Formula  Space group  Functional  Energy above hull [meV/atom]  Cohesive energy [eV/atom]  States at Fermi level [per eV per atom]  Unenhanced Sommerfeld coefficient [mJ/(mol K²)]  Density [g/cm³]  Formation energy with spin-orbit coupling [eV/atom]
Nb$_{3}$WS$_{8}$  R3m  r2SCAN+rVV10  18  5.57  0.42  12.0  5.17  -1.124